- Ga4BAs5 [I-4m2]: DFT-r2SCAN unit cell volume 415.9 Å³, number of atoms in the cell 20, volume per atom 20.80 Å³
- Ce2S3O [#224]: DFT-r2SCAN unit cell volume 253.8 Å³, number of atoms in the cell 12
- PdSiS3 [#12]: optB88-vdW unit cell volume 418.2 Å³, number of formula units Z 4, volume per atom 20.91 Å³
- zavaritskite (BiOF) [P4/nmm]: vdW-DF-cx unit-cell volume (6 atoms) 86.70 Å³
- CdRhH6 [#148]: DFT-PBEsol unit cell volume (hexagonal axes) 192.8 Å³, number of formula units Z 3
- Hg4Te3S [#65]: PET-MAD-S 1.6 (machine-learned potential) unit cell volume 884.2 Å³, number of formula units Z 4, volume per atom 27.63 Å³
- CuCrS2 [R3m]: MACE-MPA-0 (machine-learned potential) unit cell volume (hexagonal axes) 199.9 Å³, number of formula units Z 3, volume per atom 16.66 Å³
- CsRb2As2 [C2/m]: r2SCAN+rVV10 volume of the conventional unit cell 370.2 Å³, number of formula units Z 2
- VMnSb [#129]: DFT-r2SCAN cell volume V (Z = 2) 109.2 Å³
- PdBe5 [#216]: DFT-r2SCAN unit cell volume 213.4 Å³, number of formula units Z 4, volume per atom 8.890 Å³
- Nb9Ni4Si [I4/mcm]: DFT-r2SCAN volume of the unit cell (Z = 4) 860.7 Å³
- Zn3GaN [Pm-3m]: r2SCAN+SOC conventional cell volume 70.73 Å³, number of atoms in the cell 5
- InAlO3 [#221]: RPBE volume of the conventional unit cell 52.45 Å³, number of formula units Z 1
- B2 MgY [#221]: DFT-r2SCAN volume of the unit cell 55.53 Å³, number of formula units Z 1, volume per atom 27.76 Å³
- AgCrSe2 [#194]: DFT-r2SCAN volume of the unit cell 182.5 Å³, number of atoms in the cell 8, volume per atom 22.81 Å³
- BiTeCl [#186]: B3LYP volume of the unit cell (6 atoms) 249.7 Å³